DFT results

When NbCu2Ir in P4/mmm is calculated with PET-MAD-S 1.6 (machine-learned potential), the unit cell volume (Z = 1) is 56.32 Å³ and the volume per atom is 14.08 Å³.
We ran PBEsol on Cs4CdZnSn2 in No. 12 and found that its unit cell volume is 685.8 Å³ and its number of formula units Z is 2.
We ran PBEsol on Ta2NbN3 in No. 189 and found that its unit cell volume (6 atoms) is 67.37 Å³ and its volume per atom is 11.23 Å³.
When NaLa12Sn2VO24 in No. 146 is calculated with r²SCAN, the volume of the conventional unit cell (hexagonal axes) is 2060 Å³ and the number of formula units Z is 3.
When CdZn2Te3 in No. 156 is calculated with PET-OMat-S+D3(BJ) (machine-learned potential), the unit cell volume is 181.6 Å³, the number of formula units Z is 1 and the volume per atom is 30.27 Å³.
When NiAgRu2 in No. 99 is calculated with PBE, the unit-cell volume (4 atoms) is 56.46 Å³ and the volume per atom is 14.12 Å³.
We ran PBE on HfCoNiSi2 in No. 119 and found that its unit cell volume is 135.6 Å³ and its number of atoms in the cell is 10.
When FeCo6Ga3 in No. 11 is calculated with r²SCAN, the cell volume (20 atoms) is 231.6 Å³.
We ran PBE on Ba4In2S5Te2 in No. 127 and found that its unit-cell volume (26 atoms) is 803.0 Å³.
We ran r²SCAN on Ti6Rh5Ge in No. 71 and found that its conventional cell volume is 355.2 Å³ and its number of formula units Z is 2.
When WGeSi in No. 63 is calculated with PET-MAD-S 1.6 (machine-learned potential), the volume of the unit cell is 170.4 Å³ and the number of atoms in the cell is 12.
We ran r2SCANh on Mg15ZnSn16P32 in No. 82 and found that its unit cell volume is 3164 Å³, its number of formula units Z is 2 and its volume per atom is 24.72 Å³.
We ran Vashishta (force field) on alpha-quartz SiO2 in P3121 and found that its unit cell volume is 113.0 Å³, its number of formula units Z is 3 and its volume per atom is 12.56 Å³.
We ran PET-OMat-S (machine-learned potential) on Cd2SnHgS2Te2 in No. 8 and found that its unit cell volume is 524.8 Å³, its number of atoms in the cell is 16 and its volume per atom is 32.80 Å³.
When CaPdGe in No. 62 is calculated with r²SCAN, the volume of the conventional unit cell is 237.7 Å³, the number of atoms in the cell is 12 and the volume per atom is 19.81 Å³.
When caesium hexafluoronickelate(IV) in No. 225 is calculated with vdW-DF, the conventional cell volume (Z = 4) is 711.8 Å³ and the volume per atom is 19.77 Å³.
When TiV5 in C2/m is calculated with r2SCAN+rVV10, the unit-cell volume is 165.0 Å³ and the number of formula units Z is 2.
We ran r²SCAN on Zr2TaGe6 in No. 21 and found that its unit cell volume is 311.7 Å³, its number of formula units Z is 2 and its volume per atom is 17.32 Å³.
When theta-Ni2Si in P63/mmc is calculated with SevenNet-0 (machine-learned potential), the cell volume is 65.63 Å³, the number of atoms in the cell is 6 and the volume per atom is 10.94 Å³.
We ran PBEsol on tungsten telluride in No. 31 and found that its cell volume is 308.2 Å³ and its number of atoms in the cell is 12.
We ran LDA on MoSe3 in Imma and found that its cell volume V (16 atoms) is 348.6 Å³ and its volume per atom is 21.79 Å³.
We ran PET-OMAD-S (machine-learned potential) on Sr4SSe3 in No. 123 and found that its cell volume V (8 atoms) is 231.7 Å³ and its volume per atom is 28.96 Å³.
We ran PBEsol on In4Al3NP6 in R3m and found that its unit cell volume (hexagonal axes) is 912.9 Å³ and its number of formula units Z is 3.
When SiSeS in No. 24 is calculated with r²SCAN, the conventional cell volume is 292.4 Å³ and the number of formula units Z is 4.